Formula & Symmetry & Theory & Result \\
\hline
Cu$_2$Ti$_5$S$_{10}$ & P-1, triclinic & DFT-r2SCAN & elastic stiffness constant C$_{24}$ -2.3 GPa; elastic stiffness constant C$_{25}$ 4.9 GPa; elastic stiffness constant C$_{26}$ 9.4 GPa; elastic stiffness constant C$_{34}$ 26.6 GPa; elastic stiffness constant C$_{35}$ -13.6 GPa; elastic stiffness constant C$_{36}$ 3.7 GPa \\
tantalum oxide phosphate (TaO(PO$_4$)) & Cc, monoclinic & DFT-r2SCAN & elastic stiffness constant C$_{11}$ 319 GPa; elastic stiffness constant C$_{12}$ 68.3 GPa; elastic stiffness constant C$_{13}$ 124 GPa; elastic stiffness constant C$_{22}$ 59.3 GPa; elastic stiffness constant C$_{23}$ 18.7 GPa; elastic stiffness constant C$_{33}$ 208 GPa \\